Computed values

## La7Nb3W4O30 in P-1
r2SCAN results
electron effective mass at 31° from the normal to the bc plane: 4.5 mₑ
electron m* at 9° relative to [10−1]: 9.3 mₑ
m_e* at 3° from the (010) plane normal: 23 mₑ

## ScNiRhPd in Pmmm
r²SCAN + spin-orbit coupling results
local orbital moment on Ni for spin quantisation along the c axis: 0.058 μB
m_L(Ni) with spins along the a direction: 0.048 μB

## AgGa3As2Se2 in P-4m2
GW (G0W0 from r²SCAN) results
QP renormalization factor Z_VBM: 0.73
quasiparticle weight at the conduction band minimum: 0.75

## ScSe contact to ZnO(10-10)
r²SCAN with HSE06 band edges results
remark: this method failed its lab check
electron Schottky barrier: -0.39 eV
hole Schottky barrier: 2.89 eV

## Ti2Ga0.75Ge0.25C in P63/mmc, chemically disordered alloy
r2SCAN results
cell volume per atom: 13.5 A^3/atom

## ScNbO4 in C2/m
a fit to the RPA's screening (on r²SCAN's bands) results
screening parameter: 1.34 Å⁻¹

## AgFeO2 in C2/c
r²SCAN+U shifted to the HSE06 gap results
computed blueshift of the absorption onset from the bandgap: 0.32 eV
lowest photon energy with direct absorption coefficient α_dir ≥ 10 μm⁻¹: 2.93 eV
direct contribution to the absorption coefficient at 589 nm: 0.00 per μm
ideal solar conversion efficiency of a 0.5 micron thick PV cell without phonon-assisted absorption: 11.1 %

## Ni2IrPt2 in C2/m
r²SCAN+rVV10 results
density: 17.55 g/cm^3
signed distance to the hull of all other phases (positive above): 90 meV atom⁻¹
cohesive energy (E_coh): 5.94 eV/atom
density of states at the Fermi level: 0.93 per eV per atom

## Zn2SnSiAs4 in I-4
r2SCAN results
largest electro-optic tensor element r_ij: 3.42 pm/V
largest EO figure of merit n³r: 144 pm/V
highest n³r normalized by the relative permittivity in the field direction: 10.2 pm/V

## pyrite-type AuSb2
r2SCAN results
modulus of rigidity: 30 GPa
tensile modulus: 79 GPa

## Au3ScO6 in P-1, holes
HSE06 + spin-orbit coupling results
absolute Seebeck coefficient S(T = 900 K) at doping level N = 1e+18 cm⁻³: 774 μV K⁻¹
absolute Seebeck coefficient S(T = 900 K) at doping level N = 1e+19 cm⁻³: 576 μV K⁻¹
absolute Seebeck coefficient S(T = 900 K) at doping level N = 1e+20 cm⁻³: 380 μV K⁻¹
absolute Seebeck coefficient S(T = 900 K) at doping level N = 1e+21 cm⁻³: 196 μV K⁻¹

## ScNi2Ge in Fm-3m
phonons alone in PBEsol, at 300 K results
electron λ_mfp(300 K): 1.8 nm

## GaS/SnSe2 vdW heterojunction
r²SCAN+rVV10 with HSE06 band edges results
remark: this method failed a lab check: barrier for holes
valence band offset ΔE_v (positive if lower in GaS): 0.324 eV

## SrBi2Ta2O9 in Cmc21
HSE06 results
optical permittivity ε_opt: 4.24
n: 2.06
n_max − n_min: 0.058
sub-bandgap reflectance: 0.120
electronic polarizability: 28.3 Å³ per formula unit
expt.: electronic permittivity = 5.3; SrBi2Ta2O9 (Cmc21): refractive index = 2.25 (film, at 1064 nm)

## LaBiAl2O6 in R3
MACE-MPA-0 (machine-learned potential) results
lowest optical phonon frequency at Γ (imaginary shown as negative): 96.35 1/cm

## Ho5NiPb3 in P63/mcm
PBEsol results
density: 10.90 g/cm^3
signed distance to the hull of all other phases (positive above): 9 meV atom⁻¹
density of states at the Fermi level: 0.82 per eV per atom